| crystal | symmetry | method | enthalpy of formation [eV per atom] |
|---|---|---|---|
| BaRh5P2 | Immm | r2SCAN meta-GGA | -0.7 |